| formula | symmetry | method | result |
|---|---|---|---|
| rhombohedral Ti2CN | R-3m | PBE | conventional cell volume (hexagonal axes, Z = 3) 118.7 Å³ |
| tetragonal Hg2Au4Y | I4/mmm | MS2 | unit cell volume (14 atoms) 277.9 Å³ |
| Mg2ScMoO6 | C2/m | PBEsol | unit cell volume (Z = 2) 218.6 Å³ |
| tetragonal SnK3CsGe8 | I4mm | r2SCANh | unit cell volume (Z = 2) 860.3 Å³; volume per atom 33.09 Å³ |
| orthorhombic Re2O7 | P2_12_12_1 | r2SCAN+D4 | unit cell volume (72 atoms) 1020 Å³ |
| tetragonal HgCd2BeTe4 | I-42m | PET-OMat-S (machine-learned potential) | cell volume V (Z = 2) 518.6 Å³ |
| epsilon-Cu15Si4 | - | r²SCAN | unit cell volume (76 atoms) 888.4 Å³; volume per atom 11.69 Å³ |
| RhGe | Pnma | PET-MAD-S 1.6 (machine-learned potential) | volume of the unit cell (8 atoms) 122.2 Å³; volume per atom 15.28 Å³ |
| tetragonal Ga2Ir2La | I4/mmm | vdW-DF3-opt2 | unit cell volume 186.5 Å³; number of atoms in the cell 10 |
| trigonal GaInP2 | P3m1 | PET-MAD-S 1.6 (machine-learned potential) | volume of the unit cell 91.82 Å³; number of formula units Z 1 |
| trigonal Pb2H3I | P-3m1 | LDA | conventional cell volume (6 atoms) 106.5 Å³; volume per atom 17.75 Å³ |
| trigonal HfP2O6ClF | P3m1 | HSE06+D3 | conventional cell volume (Z = 1) 181.2 Å³ |
| hexagonal PtLaAs | P6_3/mmc | PBEsol | unit cell volume (6 atoms) 131.2 Å³ |
| hexagonal Gd2CSe | P6_3/mmc | PBE | volume of the unit cell (8 atoms) 169.3 Å³ |
| orthorhombic CuBF4 | Cmcm | r²SCAN | unit-cell volume 286.1 Å³; number of formula units Z 4 |
| BaSrTi2O6 | Pm | MACE-MPA-0 (machine-learned potential) | unit cell volume (10 atoms) 129.1 Å³ |
| rhombohedral SnPdSe2 | R-3m | r2SCAN+SOC | cell volume (hexagonal axes, 12 atoms) 256.3 Å³; volume per atom 21.36 Å³ |
| Sc3AsS2 | C2/m | r²SCAN | unit cell volume (Z = 4) 448.3 Å³ |
| TaRhNi | P63/mmc | PBEsol | volume of the unit cell (Z = 2) 81.95 Å³; volume per atom 13.66 Å³ |
| rock-salt VN | - | r2SCAN+rVV10 | cell volume V (8 atoms) 69.10 Å³ |
| hexagonal Al3YC3 | P6_3/mmc | r²SCAN | unit cell volume (Z = 2) 175.0 Å³ |
| monoclinic HgNa3Rb | P2_1/m | r2SCAN+rVV10 | unit cell volume 395.4 Å³; number of formula units Z 2 |
| tetragonal Pd2NbTi3 | P4/mmm | BEEF-vdW | volume of the conventional unit cell 99.20 Å³; number of formula units Z 1 |
| Cd2Hg3ZnS6 | Cm | r²SCAN | cell volume V 591.6 Å³; number of formula units Z 2 |
| hexagonal Ir | P6_3/mmc | r2SCAN+rVV10 | unit cell volume 57.02 Å³; number of atoms in the cell 4; volume per atom 14.25 Å³ |
| delafossite InCuO2 | - | PBEsol+D3 | cell volume V (hexagonal axes, Z = 3) 163.2 Å³ |
| rhombohedral MgCa2N6C6O6 | R-3 | r²SCAN | conventional cell volume (hexagonal axes, 63 atoms) 632.2 Å³ |
| monoclinic FeMn2V8 | C2/m | r²SCAN | unit cell volume 279.6 Å³; number of atoms in the cell 22 |
| LiMn2MoO4 | I4/mmm | r2SCAN+U | volume of the unit cell (16 atoms) 169.0 Å³ |
| orthorhombic MoTiGeSi3 | Amm2 | PBEsol | cell volume V (Z = 2) 167.5 Å³; volume per atom 13.96 Å³ |
| VCo3Si4 | R3 | GFN1-xTB (tight binding) | unit cell volume (hexagonal axes, 24 atoms) 286.1 Å³ |
| tetragonal Ti4CdP4S | I4/mmm | PBEsol | unit cell volume 369.3 Å³; number of atoms in the cell 20 |